First-principles data

With r²SCAN+rVV10 with HSE06 band edges, we obtain for N on Te's site in Sc2TeS2 (Immm) (in the growth that favours it most) a ΔE$_{f}$(q = 0) with the Fermi energy at the VBM of 3.23 eV and a ΔE$_{f}$(q = -1) with the Fermi energy at the VBM of 3.25 eV. Calculations on Te on Zr's site in CaZr2TeO8 (Cmmm) (in the growth that favours it most) with r²SCAN with HSE06 band edges (remark: further charges may be stable) yield a ΔE$_{f}$(q = +2) with the Fermi energy at the VBM of -3.57 eV, a ΔE$_{f}$(q = +1) with the Fermi energy at the VBM of -1.04 eV and a ΔE$_{f}$(q = 0) with the Fermi energy at the VBM of 0.72 eV. Calculations on $\mathrm{V_{Te}}$ in indium telluride (InTe) (R3m, rhombohedral) (Wyckoff site 3a, (x, y, z) = (0, 0, 0.49), atomic chemical potentials minimizing the defect formation energy) with r²SCAN+rVV10 with HSE06 band edges (remark: further charges may be stable) yield a ΔE$_{f}$(q = 0) with the Fermi energy at the VBM of 1.44 eV, a ΔE$_{f}$(q = -1) with the Fermi energy at the VBM of 2.06 eV, a ΔE$_{f}$(q = -2) with the Fermi energy at the VBM of 2.58 eV, a ΔE$_{f}$(q = -3) with the Fermi energy at the VBM of 4.07 eV and a ΔE$_{f}$(q = -4) with the Fermi energy at the VBM of 5.60 eV. With r²SCAN with HSE06 band edges, we obtain for $\mathrm{V_{Hf}}$ in calcium hafnium zirconium nitride (Ca$_{3}$HfZr$_{2}$N$_{6}$) (C2/m, monoclinic) (under the most favorable growth conditions for the defect) (remark: further charges may be stable) a ΔE$_{f}$(q = +2) with the Fermi energy at the VBM of 4.98 eV, a ΔE$_{f}$(q = 0) with the Fermi energy at the VBM of 7.18 eV, a ΔE$_{f}$(q = -2) with the Fermi energy at the VBM of 9.13 eV and a ΔE$_{f}$(q = -4) with the Fermi energy at the VBM of 10.10 eV.